Simulation summary

r2SCAN gives Ba6RhPd2 (Pnnm, #58) a volume of the conventional unit cell (Z = 2) of 793.8 Å³.

HISS predicts that Ba2LaNbO6 (C2/m, #12) has a volume of the conventional unit cell of 318.6 Å³ and a number of atoms in the cell of 20.

PBE gives fcc Ti a volume of the conventional unit cell (4 atoms) of 69.35 Å³ and a volume per atom of 17.34 Å³.

r2SCAN gives YPt7 (Fm-3m, #225) a volume of the conventional unit cell (Z = 4) of 519.5 Å³.

r2SCAN predicts that corundum-type Lu2S3 has a volume of the conventional unit cell (hexagonal axes, 30 atoms) of 710.4 Å³ and a volume per atom of 23.68 Å³.

PBEsol predicts that Y2AlInO6 (Cm) has a volume of the conventional unit cell (60 atoms) of 759.5 Å³.

optB86b-vdW predicts that NbWO2Cl4 (Cm) has a volume of the conventional unit cell (16 atoms) of 313.6 Å³.

PBEsol gives CdZnGe2O6 (R3, #146) a volume of the conventional unit cell (hexagonal axes) of 320.4 Å³ and a number of formula units Z of 3.

MACE-MPA-0 (machine-learned potential) predicts that B19 TiPd (Pmma, #51) has a volume of the conventional unit cell (Z = 2) of 62.35 Å³.

LDA predicts that Mg3Cd3SeTe5 (P3m1, #156) has a volume of the conventional unit cell (12 atoms) of 379.9 Å³.

PBEsol predicts that IrNi8 (I4/mmm, #139) has a volume of the conventional unit cell (Z = 2) of 195.7 Å³.

r2SCAN predicts that Zr3Cu4Ge4 (Immm, #71) has a volume of the conventional unit cell of 345.6 Å³ and a number of atoms in the cell of 22.

r2SCAN+rVV10 predicts that LaYHfSe5 (P21/c, #14) has a volume of the conventional unit cell (32 atoms) of 764.5 Å³.

r2SCAN gives MnCr2Se3S (Cm, #8) a volume of the conventional unit cell of 277.8 Å³ and a number of formula units Z of 2.

PET-OMAD-S (machine-learned potential) predicts that Mo4W5 (P-3m1) has a volume of the conventional unit cell of 139.8 Å³, a number of atoms in the cell of 9 and a volume per atom of 15.53 Å³.

rev-vdW-DF2 predicts that GaB5N4P2 (Cm, #8) has a volume of the conventional unit cell (24 atoms) of 305.9 Å³.

PBEsol predicts that CaZn2As2 (P-3m1, #164) has a volume of the conventional unit cell of 101.9 Å³ and a number of formula units Z of 1.

HSE06 predicts that CuBC4N4 (P-43m) has a volume of the conventional unit cell (Z = 1) of 161.1 Å³ and a volume per atom of 16.11 Å³.

r2SCAN+D3(BJ) predicts that 1T-TaS2 (P-3m1, #164) has a volume of the conventional unit cell (3 atoms) of 58.24 Å³ and a volume per atom of 19.41 Å³.

PET-OMat-S (machine-learned potential) gives Hf2CN (Pmm2, #25) a volume of the conventional unit cell of 193.7 Å³ and a number of atoms in the cell of 16.

HSE06 predicts that MgMn2NAs (Cmcm) (remark: doubtful: a missing or small moment may come from starting with too little spin, or none) has a volume of the conventional unit cell of 235.9 Å³ and a number of formula units Z of 4.

r2SCAN+D3 predicts that Cu2HgHfTe4 (P-42m, #111) has a volume of the conventional unit cell (8 atoms) of 230.9 Å³ and a volume per atom of 28.86 Å³.

PET-OMAD-S (machine-learned potential) gives Cu2CdPbS2Se2 (C2, #5) a volume of the conventional unit cell (Z = 2) of 368.9 Å³.

PET-MAD-S 1.6 (machine-learned potential) gives TiCuAg3Al (Amm2) a volume of the conventional unit cell (12 atoms) of 188.0 Å³ and a volume per atom of 15.67 Å³.